Formula	Symmetry	Case	Functional	Result
ordered ZnSe0.5Te0.5	P4/mmm	-	GGA-PBEsol	lowest optical-branch frequency at the BZ center (negative for an imaginary mode) -64.11 cm^-1
TaCu2	P6/mmm	-	DFT-LDA	lowest optical-branch frequency at the BZ center (negative for an imaginary mode) 111.2 cm^-1
Ca4PTe2Cl	I4/mmm	-	GGA-PBEsol	lowest optical-branch frequency at the BZ center (negative for an imaginary mode) 48.73 cm^-1; ⟨ε∞⟩ 6.259; orientationally averaged refractive index in the long-wavelength limit 2.502; birefringence (ne − no) -0.015
WGe	P4/nmm	-	GGA-PBEsol	lowest optical-branch frequency at the BZ center (negative for an imaginary mode) 145.1 cm^-1
Li3AgCl4	R3m	-	HSE	lowest optical-branch frequency at the BZ center (negative for an imaginary mode) 27.18 cm^-1
ordered GaTe0.25Se0.25S0.5	Cm	+2% biaxial strain in the (100) plane, other dimensions held	rVV10	lowest optical-branch frequency at the BZ center (negative for an imaginary mode) 55.17 cm^-1
YSc2N	R-3m	-	GGA-PBEsol	lowest optical-branch frequency at the BZ center (negative for an imaginary mode) 49.05 cm^-1; phonon-limited basal-plane resistivity at 300 K 117.7 micro-ohm cm; c-axis resistivity due to electron-phonon scattering at 300 K 188.0 micro-ohm cm; electron-phonon coupling constant λ 0.913; electronic mean free path ℓ at 300 K 1.607 nm
TiNi4Cu	F-43m	-	GGA-PBEsol	lowest optical-branch frequency at the BZ center (negative for an imaginary mode) 77.86 cm^-1